First-principles data

Au2PdMg3La3 (P-62m, No. 189)
functional: r2SCAN
density of states at the Fermi level with spin-orbit coupling: 0.78 per eV per atom